{"formula": "Sn5Ge7", "sg": "P3", "case": "As substituting for Ge (next to 4 Sn), 1 in 21", "xc": "SevenNet-l3i5 (machine-learned potential)", "substitution energy [eV]": 0.1}
{"formula": "hexagonal BaSnTe", "sg": "P6̄m2", "xc": "r2SCAN+rVV10", "remark": "doubtful: it includes the strain energy of another functional's geometry", "formation energy [eV atom⁻¹]": -0.8}